r2SCAN with HSE06 band edges predicts that Cr on the Ti site (Cr_Ti) in Ti3Sr2O8 (No. 12) (4h site at (0, 0.27, 0.5)) has a zero phonon line (hole capture at charge -1) of 2.32 eV, a relaxation energy (hole capture at charge -1) of 1.07 eV, a mean phonon energy (hole capture at charge -1) of 65 meV, a lower bound on the Huang Rhys factor (hole capture at charge -1) of 16.4, a classical barrier to nonradiative capture (hole capture at charge -1) of 0.36 eV and an emission peak if radiative (hole capture at charge -1) of 1.25 eV.